1. NaSi2N3 (No. 36): r2SCAN meta-GGA clamped-ion dielectric permittivity ε(∞) 3.90, frequency of the lowest-lying optical mode 203 cm^-1, highest Γ-point phonon frequency including LO–TO splitting 1262 cm^-1, 1/ε_∞ − 1/ε_0 0.132